DFT results

cubic HfBi (P2_13, No. 198)
functional: DFT (r2SCAN)
DOS at the Fermi level: 0.42 per eV per atom

monoclinic Cs2PrErSe4 (P2/m, No. 10)
functional: r2SCAN+rVV10 shifted to the HSE06 gap
static index of refraction (electronic only): 2.29
electronic dielectric constant: 5.25
refractive index at 589 nm: 2.45
zero-frequency electronic birefringence Δn(0): 0.087
Δn at 589 nm: 0.125
direct optical absorption onset E_onset at 1 μm⁻¹: 3.05 eV

MgIrGe (P-62m)
functional: DFT (r2SCAN)
DOS at EF with SOC: 0.28 per eV per atom

monoclinic Rb2AuI8 (C2/m, No. 12)
functional: r2SCAN+rVV10
calculated Eg: 0.0 eV

monoclinic Cu3Te4 (C2/m, No. 12)
functional: DFT (r2SCAN)
absorptive part of the interband relative permittivity at 3 eV: 5.7
absorptive part of the interband relative permittivity at 5 eV: 5.8

cubic Ca6Mg2N (Fm-3m, No. 225)
functional: PET-OMat-S (machine-learned potential)
enthalpy of formation: -0.3 eV atom⁻¹

NiAs-type ScTe (P63/mmc), -0.8% uniaxial strain along [11-20]
functional: PBEsol+SOC
average DOS within approximately ±0.2 eV of the Fermi level: 0.849 states/eV per atom

hexagonal Cu3Sb (P6_3/mmc, No. 194)
functional: r2SCAN+SOC
enthalpy of formation: 0.1 eV atom⁻¹
experiment: Cu3Sb (phase not stated): formation enthalpy -2.5 kcal/mol (298 K)

rhombohedral Sc2Y2GaN5 (R-3m, No. 166)
functional: PET-OMat-S (machine-learned potential)
C44: 77.45 GPa
Poisson's ratio (Voigt–Reuss–Hill average): 0.308
polycrystalline longitudinal elastic wave velocity vl: 7.093 km/s
isotropic aggregate VS: 3.736 km/s
Debye characteristic temperature from elastic data: 536.8 K

orthorhombic Cr2N (Pbcn, No. 60)
functional: DFT (r2SCAN)
net spin moment: 0.0 μB per atom

Sr2ZrSnO6 (P21/c), at 600 K
functional: DFT (r2SCAN)
cubic anharmonic force as a percentage of the harmonic force at classical thermal displacements: 20
four-phonon percentage of the total scattering rate of heat-carrying phonons: 15
coherences' conductivity κC as a percentage of total lattice thermal conductivity: 28

triclinic C9H14Cl4 (P-1, No. 2)
functional: r2SCAN+rVV10
energy above the convex hull: 100 meV/atom
cohesive energy per atom: 4.18 eV atom⁻¹
density: 1.63 g/cm³

hexagonal VB2, V 2p core level, reference: vanadium, in space group 229
functional: DFT (r2SCAN)
BE relative to EF: 513.28 eV
BE shift: 1.18 eV
core-level shift in the initial-state approximation: 1.26 eV
core-hole screening contribution to the binding energy shift: -0.07 eV

trigonal Sr3TeSe2 (P-3m1, No. 164), electrons
functional: HSE06+SOC
maximum power factor divided by relaxation time at room temperature: 10 ×10¹⁰ W/(m K² s)
maximum power factor divided by relaxation time at 600 K: 28 ×10¹⁰ W/(m K² s)
maximum power factor divided by relaxation time at 900 K: 50 ×10¹⁰ W/(m K² s)

HfCl2 (Fmm2)
functional: r2SCANh+SOC
calculated minimum direct energy gap: 2.301 eV

InGa3N4 (R3m), +0.75% shear strain between [1-100] and [11-20]
functional: DFT (PBEsol)
lowest zone-centre optic mode frequency (negative when imaginary): 73.77 1/cm